We ran r²SCAN+rVV10 on germanium-silicon-selenium glass (50 at.% Ge, 14 at.% Si and 36 at.% Se) (remark: a learned potential made the glass) and found that its specific heat capacity in the harmonic approximation at 100 K is 0.224 J/g·K, its specific heat capacity in the harmonic approximation at 150 K is 0.278 J/g·K, its specific heat capacity in the harmonic approximation at 200 K is 0.308 J/g·K, its specific heat capacity in the harmonic approximation at 250 K is 0.325 J/g·K, its specific heat capacity in the harmonic approximation at 300 K is 0.335 J/g·K and its specific heat capacity in the harmonic approximation at 400 K is 0.347 J/g·K. When Si37.7O36.1N26.2 glass is calculated with r²SCAN+rVV10 (remark: a learned potential made the glass; the cells have voids), the specific heat capacity in the harmonic approximation at 100 K is 0.210 J/g·K, the specific heat capacity in the harmonic approximation at 150 K is 0.361 J/g·K, the specific heat capacity in the harmonic approximation at 200 K is 0.495 J/g·K, the specific heat capacity in the harmonic approximation at 250 K is 0.612 J/g·K, the specific heat capacity in the harmonic approximation at 300 K is 0.711 J/g·K and the specific heat capacity in the harmonic approximation at 400 K is 0.861 J/g·K. We ran r²SCAN+rVV10 on Ta13.1Al10.2Hf9.5O67.2 glass (remark: a learned potential made the glass) and found that its specific heat capacity in the harmonic approximation at 100 K is 0.131 J/g·K, its specific heat capacity in the harmonic approximation at 150 K is 0.199 J/g·K, its specific heat capacity in the harmonic approximation at 200 K is 0.254 J/g·K, its specific heat capacity in the harmonic approximation at 250 K is 0.297 J/g·K, its specific heat capacity in the harmonic approximation at 300 K is 0.330 J/g·K and its specific heat capacity in the harmonic approximation at 400 K is 0.374 J/g·K. We ran r²SCAN+rVV10 on Si0.353B0.176N0.471:H glass (15 at.% H, 2.541 g/cc) (remark: a learned potential made the glass) and found that its specific heat capacity in the harmonic approximation at 500 K is 1.12 J/g·K and its specific heat capacity in the harmonic approximation at 600 K is 1.22 J/g·K. We ran r²SCAN+rVV10 on Hf21.4Al14.3O64.3 glass (remark: a learned potential made the glass) and found that its specific heat capacity in the harmonic approximation at 500 K is 0.415 J/g·K and its specific heat capacity in the harmonic approximation at 600 K is 0.432 J/g·K. When amorphous Si85B15 oxynitride with 50% N is calculated with r²SCAN+rVV10 (remark: a learned potential made the glass), the specific heat capacity in the harmonic approximation at 100 K is 0.202 J/g·K, the specific heat capacity in the harmonic approximation at 150 K is 0.354 J/g·K, the specific heat capacity in the harmonic approximation at 200 K is 0.493 J/g·K, the specific heat capacity in the harmonic approximation at 250 K is 0.615 J/g·K, the specific heat capacity in the harmonic approximation at 300 K is 0.720 J/g·K and the specific heat capacity in the harmonic approximation at 400 K is 0.881 J/g·K. When cobalt-iron-silicon-boron glass (35 at.% Co, 27 at.% Fe, 14 at.% Si and 24 at.% B) is calculated with r²SCAN (remark: a learned potential made the glass), the specific heat capacity in the harmonic approximation at 500 K is 0.550 J/g·K and the specific heat capacity in the harmonic approximation at 600 K is 0.562 J/g·K. When germanium-selenium-sulfur glass (16 at.% Ge, 75 at.% Se and 9 at.% S) is calculated with r²SCAN+rVV10 (remark: a learned potential made the glass), the specific heat capacity in the harmonic approximation at 100 K is 0.227 J/g·K, the specific heat capacity in the harmonic approximation at 150 K is 0.273 J/g·K, the specific heat capacity in the harmonic approximation at 200 K is 0.297 J/g·K, the specific heat capacity in the harmonic approximation at 250 K is 0.310 J/g·K, the specific heat capacity in the harmonic approximation at 300 K is 0.318 J/g·K and the specific heat capacity in the harmonic approximation at 400 K is 0.326 J/g·K. We ran r²SCAN on nickel-molybdenum-boron glass (56 at.% Ni, 21 at.% Mo and 23 at.% B) (remark: a learned potential made the glass) and found that its specific heat capacity in the harmonic approximation at 500 K is 0.422 J/g·K and its specific heat capacity in the harmonic approximation at 600 K is 0.430 J/g·K. When SiC0.127N0.139 glass (2.364 g/cc) is calculated with r²SCAN+rVV10 (remark: a learned potential made the glass), the specific heat capacity in the harmonic approximation at 100 K is 0.265 J/g·K, the specific heat capacity in the harmonic approximation at 150 K is 0.437 J/g·K, the specific heat capacity in the harmonic approximation at 200 K is 0.570 J/g·K, the specific heat capacity in the harmonic approximation at 250 K is 0.667 J/g·K, the specific heat capacity in the harmonic approximation at 300 K is 0.738 J/g·K and the specific heat capacity in the harmonic approximation at 400 K is 0.829 J/g·K. We ran r²SCAN+rVV10 on Zn6.8Te28.8O64.4 glass (remark: a learned potential made the glass) and found that its specific heat capacity in the harmonic approximation at 500 K is 0.439 J/g·K and its specific heat capacity in the harmonic approximation at 600 K is 0.451 J/g·K. When La19.1Zr14.4Ta2.5O63.9 glass is calculated with r²SCAN+rVV10 (remark: a learned potential made the glass), the specific heat capacity in the harmonic approximation at 500 K is 0.420 J/g·K and the specific heat capacity in the harmonic approximation at 600 K is 0.430 J/g·K. When IGZO glass (Zn:In:Ga = 55:24:21) is calculated with r²SCAN+rVV10 (remark: a learned potential made the glass), the specific heat capacity in the harmonic approximation at 100 K is 0.210 J/g·K, the specific heat capacity in the harmonic approximation at 150 K is 0.298 J/g·K, the specific heat capacity in the harmonic approximation at 200 K is 0.365 J/g·K, the specific heat capacity in the harmonic approximation at 250 K is 0.414 J/g·K, the specific heat capacity in the harmonic approximation at 300 K is 0.448 J/g·K and the specific heat capacity in the harmonic approximation at 400 K is 0.492 J/g·K. When amorphous Si63Y37 oxynitride with 32% N is calculated with r²SCAN+rVV10 (remark: a learned potential made the glass), the specific heat capacity in the harmonic approximation at 100 K is 0.203 J/g·K, the specific heat capacity in the harmonic approximation at 150 K is 0.318 J/g·K, the specific heat capacity in the harmonic approximation at 200 K is 0.413 J/g·K, the specific heat capacity in the harmonic approximation at 250 K is 0.491 J/g·K, the specific heat capacity in the harmonic approximation at 300 K is 0.554 J/g·K and the specific heat capacity in the harmonic approximation at 400 K is 0.645 J/g·K. When Si23.7B17.1O31.4N27.8 glass is calculated with r²SCAN+rVV10 (remark: a learned potential made the glass), the specific heat capacity in the harmonic approximation at 100 K is 0.222 J/g·K, the specific heat capacity in the harmonic approximation at 150 K is 0.377 J/g·K, the specific heat capacity in the harmonic approximation at 200 K is 0.520 J/g·K, the specific heat capacity in the harmonic approximation at 250 K is 0.648 J/g·K, the specific heat capacity in the harmonic approximation at 300 K is 0.759 J/g·K and the specific heat capacity in the harmonic approximation at 400 K is 0.934 J/g·K. When Si23.5Al15.6O42N18.9 glass is calculated with r²SCAN+rVV10 (remark: a learned potential made the glass), the specific heat capacity in the harmonic approximation at 500 K is 0.982 J/g·K and the specific heat capacity in the harmonic approximation at 600 K is 1.05 J/g·K. When La32.4Al7.6O60 glass is calculated with r²SCAN+rVV10 (remark: a learned potential made the glass), the specific heat capacity in the harmonic approximation at 500 K is 0.407 J/g·K and the specific heat capacity in the harmonic approximation at 600 K is 0.416 J/g·K. We ran r²SCAN+rVV10 on amorphous Hf61Si24Zr15 oxynitride with 23% N (remark: a learned potential made the glass) and found that its specific heat capacity in the harmonic approximation at 100 K is 0.129 J/g·K, its specific heat capacity in the harmonic approximation at 150 K is 0.193 J/g·K, its specific heat capacity in the harmonic approximation at 200 K is 0.244 J/g·K, its specific heat capacity in the harmonic approximation at 250 K is 0.285 J/g·K, its specific heat capacity in the harmonic approximation at 300 K is 0.316 J/g·K and its specific heat capacity in the harmonic approximation at 400 K is 0.357 J/g·K. When amorphous Al42Si36Hf22 oxynitride with 21% N is calculated with r²SCAN+rVV10 (remark: a learned potential made the glass), the specific heat capacity in the harmonic approximation at 500 K is 0.628 J/g·K and the specific heat capacity in the harmonic approximation at 600 K is 0.663 J/g·K. We ran r²SCAN+rVV10 on Si23.1Al14.2O53.3N9.4 glass (remark: a learned potential made the glass; the cells have voids) and found that its specific heat capacity in the harmonic approximation at 100 K is 0.236 J/g·K, its specific heat capacity in the harmonic approximation at 150 K is 0.396 J/g·K, its specific heat capacity in the harmonic approximation at 200 K is 0.534 J/g·K, its specific heat capacity in the harmonic approximation at 250 K is 0.650 J/g·K, its specific heat capacity in the harmonic approximation at 300 K is 0.747 J/g·K and its specific heat capacity in the harmonic approximation at 400 K is 0.890 J/g·K. We ran r²SCAN+rVV10 on amorphous Sb30Ge17Te34Se19 (remark: a learned potential made the glass) and found that its specific heat capacity in the harmonic approximation at 500 K is 0.230 J/g·K and its specific heat capacity in the harmonic approximation at 600 K is 0.231 J/g·K. When Hf17Ti13Zr3.3O66.7 glass is calculated with r²SCAN+rVV10 (remark: a learned potential made the glass), the specific heat capacity in the harmonic approximation at 100 K is 0.146 J/g·K, the specific heat capacity in the harmonic approximation at 150 K is 0.224 J/g·K, the specific heat capacity in the harmonic approximation at 200 K is 0.287 J/g·K, the specific heat capacity in the harmonic approximation at 250 K is 0.334 J/g·K, the specific heat capacity in the harmonic approximation at 300 K is 0.369 J/g·K and the specific heat capacity in the harmonic approximation at 400 K is 0.414 J/g·K. We ran r²SCAN+rVV10 on Al18.6Y9.1Hf6.8Zr3.4O62 glass (remark: a learned potential made the glass) and found that its specific heat capacity in the harmonic approximation at 100 K is 0.172 J/g·K, its specific heat capacity in the harmonic approximation at 150 K is 0.272 J/g·K, its specific heat capacity in the harmonic approximation at 200 K is 0.353 J/g·K, its specific heat capacity in the harmonic approximation at 250 K is 0.417 J/g·K, its specific heat capacity in the harmonic approximation at 300 K is 0.465 J/g·K and its specific heat capacity in the harmonic approximation at 400 K is 0.529 J/g·K. When Hf18.5Al12.3La5.4O63.7 glass is calculated with r²SCAN+rVV10 (remark: a learned potential made the glass), the specific heat capacity in the harmonic approximation at 100 K is 0.135 J/g·K, the specific heat capacity in the harmonic approximation at 150 K is 0.205 J/g·K, the specific heat capacity in the harmonic approximation at 200 K is 0.262 J/g·K, the specific heat capacity in the harmonic approximation at 250 K is 0.306 J/g·K, the specific heat capacity in the harmonic approximation at 300 K is 0.339 J/g·K and the specific heat capacity in the harmonic approximation at 400 K is 0.382 J/g·K.